Formula  Space group  Method  DOS at E<sub>F</sub> with SOC [per eV per atom]
Ta3SiTe6  Pnma  r2SCAN+rVV10  0.37